DFT results

## triclinic CaGe2O5, (100) plane strained biaxially by -2%
DFT (r2SCAN) results
avg. in-plane stress (+ = tension): -6.382 GPa